Computed values

We ran r2SCAN with HSE06 band edges on a Zr_{La} center in H-type lanthanum pyrosilicate (space group P-1) (on the 2i (0.24, 0.72, 0.35) site) (remark: further charges may be stable) and found that its transition level above valence band (+1/0) is 4.85 eV, its transition level below conduction band (+1/0) is 1.99 eV, its transition level above valence band (0/-2) is 5.84 eV and its transition level below conduction band (0/-2) is 1.00 eV.
When a H_{i} center in BeZnGe2As4 (space group I-42m) is calculated with hybrid DFT (HSE06), the transition level above valence band (+1/0) is 0.45 eV and the transition level below conduction band (+1/0) is 0.01 eV.
We ran hybrid DFT (HSE06) on a W_{Zn} center in wurtzite-derived Zn3WN4 (Wyckoff 4b, (x, y, z) = (0.25, 0.33, 0.5)) and found that its transition level above valence band (+1/0) is 2.60 eV, its transition level above valence band (0/-1) is 2.67 eV, its transition level above valence band (-1/-2) is 3.30 eV and its transition level below conduction band (-1/-2) is 0.55 eV.
We ran DD-RSH-CAM on a V_{S} center in ordered MgTe0.75S0.25 (space group Pmn21) (remark: further charges may be stable) and found that its transition level above valence band (+2/0) is 1.82 eV, its transition level below conduction band (+2/0) is 2.21 eV, its transition level above valence band (0/-1) is 3.47 eV and its transition level below conduction band (0/-1) is 0.56 eV.
We ran r2SCAN with HSE06 band edges on a V_{Ir} center in Ir2S3 (iridium sesquisulfide) (space group Pbcn) (remark: further charges may be stable) and found that its transition level above valence band (-2/-3) is 0.54 eV and its transition level below conduction band (-2/-3) is 1.24 eV.
We ran r2SCAN with HSE06 band edges on a S_{i} center in potassium bismuth copper sulfide (KBi2CuS4) (space group Cmc21) (remark: further charges may be stable) and found that its transition level above valence band (0/-2) is 1.28 eV and its transition level below conduction band (0/-2) is 0.22 eV.
When a V_{N} center in C20H44Li2N4 (space group P-1) is calculated with DD-RSH-CAM (remark: further charges may be stable), the transition level above valence band (+1/0) is 4.36 eV, the transition level below conduction band (+1/0) is 2.22 eV, the transition level above valence band (0/-1) is 4.45 eV and the transition level below conduction band (0/-1) is 2.13 eV.
We ran hybrid DFT (HSE06) on K on Zr's site in ZrO2 (space group P42/nmc) (remark: further charges may be stable) and found that its transition level above valence band (-1/-3) is 1.35 eV and its transition level below conduction band (-1/-3) is 4.37 eV.
We ran hybrid DFT (HSE06) on Hf on Dy's site in DyOF (space group R-3m) (remark: 4f levels left out) and found that its transition level above valence band (+1/0) is 5.82 eV, its transition level below conduction band (+1/0) is 0.84 eV, its transition level above valence band (0/-1) is 5.86 eV and its transition level below conduction band (0/-1) is 0.81 eV.
When a Zr_{Y} center in lithium calcium yttrium bromide (LiCaYBr6) (space group P-31c) is calculated with r2SCAN+rVV10 with HSE06 band edges, the transition level above valence band (+1/0) is 3.03 eV, the transition level below conduction band (+1/0) is 2.18 eV, the transition level above valence band (0/-1) is 4.36 eV and the transition level below conduction band (0/-1) is 0.86 eV.
When the (Mn_{Ga}–Ga_{i}) defect complex in GaN (gallium(III) nitride) is calculated with DFT (r2SCAN) (remark: Mn_Ga–Ga_i(+1) has rearranged away from the named sites; Mn_Ga–Ga_i(0) has rearranged away from the named sites; at or just beyond a band edge in HSE06), the transition level above valence band (+1/0) is 2.49 eV.
We ran r2SCAN with HSE06 band edges on a N_{O} center in fergusonite lanthanum orthoniobate (space group C2/c) (crystallographic site 8f, atomic coordinates (0.24, 0.47, 0.18)) and found that its transition level above valence band (+3/+2) is 1.09 eV and its transition level below conduction band (+3/+2) is 4.27 eV.
When a V_{O} center in ordered Ba0.875Sr0.125TiO3 (space group I4mm) (8d: 0.25, 0, 0.87) is calculated with DD-RSH-CAM (remark: further charges may be stable; By its imaginary polar vibration the perfect crystal would distort at 0 K, and these numbers are for the undistorted form), the transition level above valence band (+2/+1) is 3.56 eV.
We ran hybrid DFT (HSE06) on a V_{Li} center in Li5AlO4 (pentalithium aluminate) (space group Pbca) (Wyckoff 8c, x = 0.14, y = 0.1, z = 0.39) (remark: further charges may be stable) and found that its transition level above valence band (0/-1) is 1.00 eV and its transition level below conduction band (0/-1) is 5.63 eV.
We ran DD-RSH-CAM on a Mg_{Y} center in YB3O6 (yttrium metaborate) (space group Ibam) (remark: further charges may be stable) and found that its transition level above valence band (0/-1) is 2.36 eV and its transition level below conduction band (0/-1) is 6.78 eV.
We ran r2SCAN+rVV10 with HSE06 band edges on a V_{Te} center in ordered Hg0.25Cd0.75Te (space group P-4m2) (2g (0, 0.5, 0.13)) and found that its transition level above valence band (+2/0) is 0.36 eV and its transition level below conduction band (+2/0) is 0.75 eV.
When a Tb_{Na} center in KNa2P3O9 (space group P-1) (on the 2i (0.23, 0.93, 0.83) site) is calculated with DD-RSH-CAM (remark: further charges may be stable; 4f levels left out), the transition level above valence band (+2/+1) is 7.62 eV and the transition level below conduction band (+2/+1) is 2.75 eV.
When a F_{O} center in scandium tungsten oxide (Sc2WO6) (space group P42/mnm) (Wyckoff position 4f (0.29, 0.29, 0)) is calculated with hybrid DFT (HSE06) (remark: further charges may be stable), the transition level above valence band (+1/0) is 3.31 eV and the transition level below conduction band (+1/0) is 0.62 eV.
We ran DD-RSH-CAM on interstitial H in columbite-type MgV2O6 (space group Pbcn) and found that its transition level above valence band (+1/0) is 2.24 eV and its transition level below conduction band (+1/0) is 2.24 eV.
We ran r2SCAN with HSE06 band edges on a Ta_{Rh} center in strontium rhodium tantalum oxide (Sr2RhTaO6) (space group I4/m) (remark: further charges may be stable) and found that its transition level above valence band (+2/+1) is 2.65 eV and its transition level below conduction band (+2/+1) is 0.37 eV.
When a N_{O} center in bismuth tungsten oxide (Bi2W2O9) (space group Pbcn) (8d: 0.09, 0.47, 0.99) is calculated with r2SCAN with HSE06 band edges, the transition level above valence band (+3/+2) is 0.82 eV and the transition level below conduction band (+3/+2) is 2.75 eV.
When a S_{i} center in ScPSe3S (space group P-1) is calculated with DD-RSH-CAM, the transition level above valence band (+2/0) is 0.53 eV and the transition level below conduction band (+2/0) is 1.82 eV.
We ran r2SCAN+rVV10 with HSE06 band edges on a Li_{Zn} center in ordered Cd0.5Zn0.5Se (space group Pmn21) and found that its transition level above valence band (0/-1) is 0.07 eV and its transition level below conduction band (0/-1) is 1.78 eV.
When an O_{P} center in silver phosphide (Ag3P11) (space group Cm) (on the 2a site, fractional coordinates 0.81, 0, 0.04) is calculated with DD-RSH-CAM, the transition level above valence band (+1/-1) is 0.93 eV and the transition level below conduction band (+1/-1) is 0.54 eV.
When a V_{O} center in rutile germanium oxide is calculated with DD-RSH-CAM (remark: further charges may be stable), the transition level above valence band (+2/0) is 3.71 eV and the transition level below conduction band (+2/0) is 1.43 eV.
When Sr vacancy in Sr2ZnS3 (space group Pnma) (site 4c at 0.24 0.25 0.96) is calculated with r2SCAN with HSE06 band edges (remark: further charges may be stable), the transition level above valence band (+2/0) is 0.66 eV, the transition level below conduction band (+2/0) is 2.72 eV, the transition level above valence band (0/-2) is 1.02 eV and the transition level below conduction band (0/-2) is 2.36 eV.
When a Ta_{i} center in sulvanite-type copper tantalum sulfide is calculated with r2SCAN with HSE06 band edges, the transition level above valence band (+3/+2) is 0.23 eV, the transition level below conduction band (+3/+2) is 2.69 eV, the transition level above valence band (+2/+1) is 0.89 eV, the transition level below conduction band (+2/+1) is 2.03 eV, the transition level above valence band (+1/0) is 2.06 eV and the transition level below conduction band (+1/0) is 0.86 eV.
We ran r2SCAN with HSE06 band edges on interstitial H in NaLuS2 (space group R-3m) and found that its transition level above valence band (+1/-1) is 2.07 eV and its transition level below conduction band (+1/-1) is 1.21 eV.
When C on Al's site next to La on Al's site in alpha-Al2O3 (space group R-3c) is calculated with DFT (r2SCAN) (remark: C_Al–La_Al(-3) has rearranged away from the named sites), the transition level above valence band (-2/-3) is 5.60 eV.
When Cr on Ga's site in Ca3Ga2P4 (space group C2/c) is calculated with hybrid DFT (HSE06), the transition level above valence band (+1/0) is 0.04 eV, the transition level below conduction band (+1/0) is 1.64 eV, the transition level above valence band (0/-1) is 0.46 eV, the transition level below conduction band (0/-1) is 1.23 eV, the transition level above valence band (-1/-2) is 1.27 eV and the transition level below conduction band (-1/-2) is 0.42 eV.
When the (F_{O}–N_{O}) defect complex in ZrSiO4 (zirconium orthosilicate) (space group I41/amd) is calculated with hybrid DFT (HSE06) (remark: F_O–N_O(+5) may not be converged; the host may rearrange around F_O–N_O(+5)), the transition level above valence band (+5/+2) is 0.89 eV and the transition level below conduction band (+5/+2) is 5.56 eV.
We ran DD-RSH-CAM on a V_{Se} center in zinc beryllium selenide (ZnBe2Se3) (space group Cc) (on the 4a site, fractional coordinates 0.14, 0.1, 0.39) (remark: further charges may be stable) and found that its transition level above valence band (+2/0) is 1.69 eV, its transition level below conduction band (+2/0) is 2.29 eV, its transition level above valence band (0/-2) is 3.37 eV and its transition level below conduction band (0/-2) is 0.61 eV.